At the r2SCAN level, tetragonal Ca2P3Pd7Zn [I-4m2, no. 119] shows a bare plasma frequency ωpl of 3.14 eV, a Fermi velocity vF (rms) of 4.43 ×10⁵ m/s, a ρ0 × λ of 23.7 ×10⁻¹⁶ Ω m², a plasma frequency along the direction where it is lowest of 1.19 eV, a largest intraband plasma frequency of 3.76 eV and a ρ × λ (best axis) of 16.8 ×10⁻¹⁶ Ω m².

At the r2SCAN level, tetragonal Ge3Rh4TaY2 [P-4m2, no. 115] shows a bare plasma frequency ωpl of 2.38 eV, a Fermi velocity vF (rms) of 2.82 ×10⁵ m/s, a ρ0 × λ of 26.7 ×10⁻¹⁶ Ω m², a plasma frequency along the direction where it is lowest of 1.33 eV, a largest intraband plasma frequency of 2.76 eV and a ρ × λ (best axis) of 19.8 ×10⁻¹⁶ Ω m².

According to r2SCAN+rVV10, cubic FeLa3Sb [Pm-3m, no. 221] has a bare plasma frequency ωpl of 4.79 eV, a Fermi velocity vF (rms) of 6.02 ×10⁵ m/s and a ρ0 × λ of 13.2 ×10⁻¹⁶ Ω m².

At the r2SCAN level, orthorhombic SSe2Zr2 [Immm, no. 71] shows a bare plasma frequency ωpl of 4.52 eV, a Fermi velocity vF (rms) of 6.39 ×10⁵ m/s, a ρ0 × λ of 15.9 ×10⁻¹⁶ Ω m², a plasma frequency along the direction where it is lowest of 3.42 eV, a largest intraband plasma frequency of 4.98 eV and a ρ × λ (best axis) of 13.0 ×10⁻¹⁶ Ω m².

According to r2SCAN, monoclinic B3Rh6Si [P2_1/m, no. 11] has a bare plasma frequency ωpl of 2.60 eV, a Fermi velocity vF (rms) of 2.28 ×10⁵ m/s, a ρ0 × λ of 18.5 ×10⁻¹⁶ Ω m², a plasma frequency along the direction where it is lowest of 1.95 eV, a largest intraband plasma frequency of 3.27 eV and a ρ × λ (best axis) of 11.8 ×10⁻¹⁶ Ω m².

According to r2SCAN, UMn2 [Fd-3m] has a bare plasma frequency ωpl of 2.89 eV, a Fermi velocity vF (rms) of 2.24 ×10⁵ m/s, a ρ0 × λ of 14.8 ×10⁻¹⁶ Ω m² and a current spin polarization of -7 %.

According to r2SCAN, monoclinic AlNTi3 [C2/m, no. 12] has a bare plasma frequency ωpl of 2.01 eV, a Fermi velocity vF (rms) of 2.30 ×10⁵ m/s, a ρ0 × λ of 29.8 ×10⁻¹⁶ Ω m², a plasma frequency along the direction where it is lowest of 1.75 eV, a largest intraband plasma frequency of 2.30 eV and a ρ × λ (best axis) of 24.2 ×10⁻¹⁶ Ω m².

According to r2SCAN, Sr2Ga3Ge [Fmmm] has a bare plasma frequency ωpl of 2.27 eV, a Fermi velocity vF (rms) of 4.75 ×10⁵ m/s, a ρ0 × λ of 48.8 ×10⁻¹⁶ Ω m², a plasma frequency along the direction where it is lowest of 1.92 eV, a largest intraband plasma frequency of 2.49 eV and a ρ × λ (best axis) of 43.7 ×10⁻¹⁶ Ω m².

According to r2SCAN, Ti5Ta2FeCo2 [P4/mbm] has a bare plasma frequency ωpl of 2.98 eV, a Fermi velocity vF (rms) of 2.27 ×10⁵ m/s, a ρ0 × λ of 14.2 ×10⁻¹⁶ Ω m², a plasma frequency along the direction where it is lowest of 1.92 eV, a largest intraband plasma frequency of 4.40 eV and a ρ × λ (best axis) of 7.07 ×10⁻¹⁶ Ω m².

At the r2SCAN level, monoclinic As2InSc6Te3 [C2/m, no. 12] shows a bare plasma frequency ωpl of 2.60 eV, a Fermi velocity vF (rms) of 3.94 ×10⁵ m/s, a ρ0 × λ of 31.2 ×10⁻¹⁶ Ω m², a plasma frequency along the direction where it is lowest of 2.11 eV, a largest intraband plasma frequency of 2.86 eV and a ρ × λ (best axis) of 25.2 ×10⁻¹⁶ Ω m².

According to r2SCAN, ZrTi3Zn [P-1] has a bare plasma frequency ωpl of 2.13 eV, a Fermi velocity vF (rms) of 1.68 ×10⁵ m/s, a ρ0 × λ of 19.9 ×10⁻¹⁶ Ω m², a plasma frequency along the direction where it is lowest of 1.74 eV, a largest intraband plasma frequency of 2.47 eV and a ρ × λ (best axis) of 15.4 ×10⁻¹⁶ Ω m².

According to r2SCAN, Nb3Fe8Rh [P3m1] has a bare plasma frequency ωpl of 2.03 eV, a Fermi velocity vF (rms) of 1.39 ×10⁵ m/s, a ρ0 × λ of 18.4 ×10⁻¹⁶ Ω m², a plasma frequency along the direction where it is lowest of 1.76 eV, a largest intraband plasma frequency of 2.15 eV and a ρ × λ (best axis) of 16.5 ×10⁻¹⁶ Ω m².

At the r2SCAN level, tetragonal NbSc3 [I4/mmm, no. 139] shows a bare plasma frequency ωpl of 2.37 eV, a Fermi velocity vF (rms) of 2.40 ×10⁵ m/s, a ρ0 × λ of 24.4 ×10⁻¹⁶ Ω m², a plasma frequency along the direction where it is lowest of 2.14 eV, a largest intraband plasma frequency of 2.78 eV and a ρ × λ (best axis) of 18.6 ×10⁻¹⁶ Ω m².

At the r2SCAN level, monoclinic AgGa6Zn [C2/m, no. 12] shows a bare plasma frequency ωpl of 6.56 eV, a Fermi velocity vF (rms) of 9.88 ×10⁵ m/s, a ρ0 × λ of 11.9 ×10⁻¹⁶ Ω m², a plasma frequency along the direction where it is lowest of 5.63 eV, a largest intraband plasma frequency of 7.13 eV and a ρ × λ (best axis) of 10.3 ×10⁻¹⁶ Ω m².

At the r2SCAN level, tetragonal CaMn2Si2 [I4/mmm, no. 139] shows a bare plasma frequency ωpl of 1.74 eV, a Fermi velocity vF (rms) of 2.51 ×10⁵ m/s, a ρ0 × λ of 42.4 ×10⁻¹⁶ Ω m², a plasma frequency along the direction where it is lowest of 1.73 eV, a largest intraband plasma frequency of 1.78 eV and a ρ × λ (best axis) of 40.3 ×10⁻¹⁶ Ω m².

According to r2SCAN+rVV10, tetragonal La5S4Sb [I4/mmm, no. 139] has a bare plasma frequency ωpl of 4.32 eV, a Fermi velocity vF (rms) of 6.51 ×10⁵ m/s, a ρ0 × λ of 18.1 ×10⁻¹⁶ Ω m², a plasma frequency along the direction where it is lowest of 4.08 eV, a largest intraband plasma frequency of 4.44 eV and a ρ × λ (best axis) of 16.2 ×10⁻¹⁶ Ω m².